DFT results

C12H8N2O4S (C2/c, #15) was studied in r²SCAN+rVV10, where its electrons per atom (filled shells, N 2p) equals 1.9, its band centre from the valence band top (filled shells, N 2p) equals -8.21 eV, its electrons per atom (filled shells, S 3p) equals 3.8 and its band centre from the valence band top (filled shells, S 3p) equals -2.90 eV.
Within r2SCAN, Ru2AlB2 (I4/mmm) is found to have a colour CIELAB (L*) of 69, a colour CIELAB (a*) of -6, a colour CIELAB (b*) of -6 and a colour CIELAB (C*) of 9.
Within BEEF-vdW, C18LaW17 (R3m, #160) is found to have a density of states within about 0.4 eV of the Fermi level of 0.295 states/eV per atom.
ordered Ga0.25Al0.75P0.5As0.5 (Amm2, #38) was studied in GLLB-SC, where its calculated smallest direct gap equals 2.448 eV.